Bi4Co2YLa (P4mm, #99) (1/1 SL) was studied in PBEsol+DMFT, where its largest persistent d-electron local moment in the paramagnet equals 0.771 μB, its largest instantaneous d-shell magnetic moment equals 1.546 μB and its quasiparticle mass renormalisation equals 2.441. Within PBEsol+DMFT, manganese aluminium boride MAB phase (+1% [100] uniaxial strain) is found to have a largest persistent d-electron local moment in the paramagnet of 0.491 μB, a largest instantaneous d-shell magnetic moment of 1.877 μB and a quasiparticle mass renormalisation of 1.649. α-cobalt metal (P6_3/mmc, #194) was studied in PBEsol+DMFT, where its largest persistent d-electron local moment in the paramagnet equals 0.638 μB and its largest instantaneous d-shell magnetic moment equals 1.583 μB. Within PBEsol+DMFT, MoCoMn3Ge3 (P6_322, #182) is found to have a largest persistent d-electron local moment in the paramagnet of 3.070 μB and a largest instantaneous d-shell magnetic moment of 3.331 μB. Ni2TiTa (P4/mmm, #123) was studied in PBEsol+DMFT, where its largest persistent d-electron local moment in the paramagnet equals 0.259 μB, its largest instantaneous d-shell magnetic moment equals 1.647 μB and its quasiparticle mass renormalisation equals 1.262. A neutral V_Nb center in NbRuO4 (R-3m, #166) (24-site supercell) was studied in PBEsol+DMFT, where its largest persistent d-electron local moment in the paramagnet equals 0.197 μB and its largest instantaneous d-shell magnetic moment equals 1.378 μB. Within PBEsol+DMFT, Ca3PtPd8 (R-3m) is found to have a largest persistent d-electron local moment in the paramagnet of 0.049 μB, a largest instantaneous d-shell magnetic moment of 0.597 μB and a quasiparticle mass renormalisation of 1.039. Within PBEsol+DMFT, BiFeO3 (bismuth iron oxide) (R3m, #160) is found to have a largest persistent d-electron local moment in the paramagnet of 4.682 μB and a largest instantaneous d-shell magnetic moment of 4.710 μB. Within PBEsol+DMFT, AgCr2N (Pmmn, #59) (remark: not the ground state) is found to have a largest persistent d-electron local moment in the paramagnet of 3.048 μB and a largest instantaneous d-shell magnetic moment of 3.411 μB. Within PBEsol+DMFT, GaAuV (P-62m, #189) (cell parameters taken from VIrGa) is found to have a largest persistent d-electron local moment in the paramagnet of 1.612 μB, a largest instantaneous d-shell magnetic moment of 2.438 μB and a quasiparticle mass renormalisation of 2.692. Within PBEsol+DMFT, InVAsF6 (P3, #143) is found to have a largest persistent d-electron local moment in the paramagnet of 2.976 μB and a largest instantaneous d-shell magnetic moment of 3.007 μB.